Simulation summary

MgHgS2 (Pmn21); PET-OMAD-S (machine-learned potential); cell volume per atom 23.8 Å3/atom
orthorhombic ScAg2Au (#59); r²SCAN; volume-specific absorption cross-section σ_abs/V of a small sphere in H₂O (400–700 nm) 21 μm²/μm³; volume-specific absorption cross-section σ_abs/V of a small sphere in H₂O (700–1350 nm) 6.8 μm²/μm³
C16H15AgN4O3S (P-1); r2SCAN+rVV10; bulk modulus 12 GPa
Na2YBiTe2Se2 (P2/m); GGA-PBEsol; computed VBM–CBM gap 1.64 eV